Calculated properties

When Ag1 Ga1 O7 V2 (space group C2, #5) is calculated with HSE06, the total magnetic moment is 0.00 μB per formula unit.